Calculated properties

triclinic MnPO5H in P-1, triclinic; r2SCAN+U; conduction-band density-of-states effective mass 5.6 mₑ; effective density of states for electrons at T = 300 K 3.3e+20 per cm³; energy separation to the next conduction band of the same spin 0.45 eV; energy separation to the opposite-spin conduction band minimum 1.11 eV; hole mass 3.5 mₑ; density-of-states mass md* for holes 3.1 mₑ
triclinic Ni3LiNa2O6 in P-1, triclinic; r2SCAN+U; V/N 9.4 Å3/atom
Ti5VC3 in C2/m, (001) surface; DFT (r2SCAN); vacuum work function 4.20 eV
tetragonal HgMgSi2As4 in I-4, tetragonal; G₀W₀@r2SCAN (with r2SCAN's spin-orbit coupling added); calculated direct bandgap Eg,dir (G0W0 with SOC) 1.60 eV; lowest direct bandgap relative to the fundamental bandgap (one-shot GW with spin-orbit interaction) 0.00 eV
tetragonal NpSi3 in P4/mmm, tetragonal, (001) biaxial strain, ε = +2.4%; OFR2; N(E) within ~0.4 eV of EF 0.990 states/eV per atom; maximum atom-resolved spin moment 2.702 μB; energy relative to the unstrained structure 13.02 meV per atom; mean biaxial stress (tension positive) 5.295 GPa
monoclinic C16H16I2O14Zn2 in C2, monoclinic, holes in the valence band; r2SCAN + spin-orbit coupling (remark: The holes are so heavy that they may hop rather than move in bands, which the calculation assumes); Seebeck coefficient α for a doping density of 1e+18/cm³ at 600 K 702 μV K⁻¹; Seebeck coefficient α for a doping density of 1e+19/cm³ at 600 K 503 μV K⁻¹; Seebeck coefficient α for a doping density of 1e+20/cm³ at 600 K 303 μV K⁻¹; Seebeck coefficient α for a doping density of 1e+21/cm³ at 600 K 91 μV K⁻¹
CdGe5O6, nanosheet; DFT-PBEsol (remark: doubtful); IP 4.88 eV
Ba2P3 in P21/c; r2SCAN+rVV10; elastic stiffness C11 74.2 GPa; elastic stiffness C12 34.9 GPa; elastic stiffness C13 20.6 GPa; elastic stiffness C22 78.9 GPa; elastic stiffness C23 21.8 GPa; elastic stiffness C33 57.2 GPa
Co2TiGe in Fm-3m; DFT (r2SCAN) (remark: not an altermagnet); transport spin polarization for the optimal current direction 0.00 %; maximum altermagnetic spin splitting 0.00 eV; mean altermagnetic band splitting 0.000 eV
orthorhombic CuLaCaGe3 in Fmmm, orthorhombic; DFT (r2SCAN); magnitude of CQ(La) 10.2 MHz; maximum lanthanum nuclear quadrupole resonance (NQR) frequency 2.18 MHz; electric field gradient Vzz at Cu 3.22 ×10²¹ V/m²; ηQ(Cu) 0.21; magnitude of CQ(Cu) 17.1 MHz; maximum copper nuclear quadrupole resonance (NQR) frequency 8.63 MHz
monoclinic Al2Sc2YN5 in Cm, monoclinic; hybrid DFT (HSE06); calculated bandgap 1.60 eV
tetragonal InRh2La in P4/mmm, tetragonal; DFT (r2SCAN); bare intraband plasma frequency ħω_p 3.05 eV; lowest bare plasma energy over all polarisations 2.98 eV; energy of the lowest plasmon mode 12.26 eV; plasmonic figure of merit −ε′/ε″ at 633 nm 0.10; solar absorptance of an opaque sample 44 %; visible light transmittance of a 10 nm film 29 %
orthorhombic Pt2YSr in Amm2, orthorhombic; DFT (LDA); calculated bandgap 0.00 eV
rhombohedral LiKB2Br8 in R-3, rhombohedral; hybrid DFT (HSE06); calculated smallest direct gap 5.97 eV; calculated fundamental gap including spin–orbit effects 5.82 eV; calculated Eg^dir (with SOC) 5.91 eV
hexagonal Sn6Fe6Zr in P6/mmm, hexagonal; DFT (r2SCAN); largest sphere-integrated spin magnetisation 2.71 μB; min E(other magnetic orders) − min E(altermagnetic orders) -301 meV per magnetic atom
cubic Pt3Ni6Fe4 in I-43m, cubic; DFT (r2SCAN); calculated bandgap 0.00 eV